Computed values

We ran r²SCAN on triclinic Ni-Pd-Cu compound Ni8Pd2Cu (No. 2) and found that its closest Ni–Ni contact distance is 2.42 Å, its NN Ni–Cu separation is 2.48 Å and its NN Pd–Cu separation is 2.52 Å.
When monoclinic Ba-Au-In compound BaAu2In2 (No. 12) is calculated with r²SCAN, the NN Au–In separation is 2.80 Å and the NN Ba–Au separation is 3.44 Å.
When cubic Ca-Mg-Au compound Ca4MgAu (No. 216) is calculated with r²SCAN, the NN Ca–Au separation is 3.01 Å, the closest Mg–Mg contact distance is 3.20 Å and the NN Ca–Mg separation is 3.58 Å.
We ran r2SCAN+U+rVV10 on trigonal MnTlSbCl6 (No. 149) and found that its NN Mn–Cl separation is 2.55 Å, its NN Sb–Cl separation is 2.66 Å and its NN Tl–Cl separation is 3.15 Å.
We ran r²SCAN on triclinic TlPdS2O8 (No. 2) and found that its NN S–O separation is 1.46 Å, its NN Pd–O separation is 2.02 Å and its NN Tl–O separation is 2.95 Å.
We ran r2SCAN+U on CuF2 (Pnma) and found that its NN Cu–F separation is 1.87 Å.
When tetragonal Ti-Zn-Al compound Ti5ZnAl2 (No. 139) is calculated with r²SCAN, the NN Ti–Al separation is 2.81 Å and the NN Ti–Zn separation is 2.83 Å.
We ran r2SCAN+U on orthorhombic KNpO3 (potassium neptunium oxide) (No. 62) and found that its NN Np–O separation is 2.01 Å and its NN K–O separation is 2.91 Å.
We ran r²SCAN on rhombohedral W-Cr compound W7Cr6 (No. 166) and found that its closest Cr–Cr contact distance is 2.37 Å, its NN W–Cr separation is 2.53 Å and its closest W–W contact distance is 2.56 Å.
We ran r²SCAN on NaTbO2 (I41/amd) and found that its NN Tb–O separation is 2.30 Å and its NN Na–O separation is 2.32 Å.
When Na2FeSnO4 (P2/m) is calculated with r2SCAN+U, the NN Sn–O separation is 2.06 Å, the NN Fe–O separation is 2.14 Å and the NN Na–O separation is 2.33 Å.
We ran r2SCAN+U on rhombohedral LiMoO2 (lithium molybdenum oxide) (No. 166) and found that its NN Mo–O separation is 2.14 Å and its NN Li–O separation is 2.19 Å.